Formula, Space group, Theory, Result
lonsdaleite (C), #194, PBEsol, cell volume 22.55 Å³; number of atoms in the cell 4
rhombohedral LiTlSn₂I₆, #146, r²SCAN+rVV10, "cell volume (hexagonal axes, 30 atoms) 1188 Å³"
rhombohedral MgPb₃S₄, #166, PET-MAD-S 1.6 (machine-learned potential), cell volume (hexagonal axes) 585.9 Å³; number of formula units Z 3
Na2CdSnS4, I-4, r²SCAN, cell volume (Z = 2) 427.5 Å³
monoclinic Cu₂CdSiS₃Se, #8, vdW-DF3-opt1, cell volume 314.3 Å³; number of atoms in the cell 16; volume per atom 19.64 Å³
Pb2Re2O9, I-4, r²SCAN, cell volume 2072 Å³; number of formula units Z 8
Ca4Cd3In, I4/mmm, r²SCAN, cell volume 446.7 Å³; number of atoms in the cell 16
PbSiBi2, R3m, PBEsol, "cell volume (hexagonal axes, 12 atoms) 405.7 Å³"
tetragonal GaAl₄As₅, #82, PBEsol, cell volume 459.6 Å³; number of formula units Z 2
rhombohedral Pb₅Sn₃Se₈, #166, PET-OMat-S (machine-learned potential), "cell volume (hexagonal axes, 48 atoms) 1401 Å³"
HfZrSi2Se2, P4mm, PBEsol, cell volume (6 atoms) 107.1 Å³
monoclinic Bi₅Fe₇O₁₈, #5, r²SCAN, cell volume 1727 Å³; number of formula units Z 4
Ti3MoCN3, R3m, PET-MAD-S 1.6 (machine-learned potential), cell volume (hexagonal axes) 235.3 Å³; number of formula units Z 3
monoclinic Zn₂Cd₂TeSe₂S, #3, r²SCAN, cell volume (8 atoms) 209.8 Å³
tetragonal Zr₂Al, #140, r²SCAN, cell volume (Z = 4) 252.2 Å³
orthorhombic Cs₂AuAs, #63, PET-MAD-S 1.6 (machine-learned potential), cell volume 595.8 Å³; number of formula units Z 4
tetragonal Sr₂GeN₂, #135, r²SCAN, cell volume (40 atoms) 746.0 Å³; volume per atom 18.65 Å³
CaMnNI, Pmmn, r²SCAN, cell volume 173.4 Å³; number of formula units Z 2
claudetite (As₂O₃), #14, HSE06+D3, cell volume 305.2 Å³; number of atoms in the cell 20; volume per atom 15.26 Å³
tetragonal RaBaCuScO₃Te, #129, r²SCAN+rVV10, cell volume (Z = 2) 307.7 Å³
Sc5Al2N7, R-3m, MACE-MPA-0 (machine-learned potential), "cell volume (hexagonal axes, Z = 3) 447.0 Å³"
antifluorite Li₂Po, -, r²SCAN+rVV10, cell volume (Z = 4) 297.2 Å³; volume per atom 24.77 Å³
triclinic C₁₂H₂₄As₂Te₂, #2, PET-OMAD-S+D3(BJ) (machine-learned potential), cell volume 404.3 Å³; number of atoms in the cell 40
orthorhombic Pb₃Mg₂Se₂Te₃, #71, r²SCAN, cell volume 590.0 Å³; number of atoms in the cell 20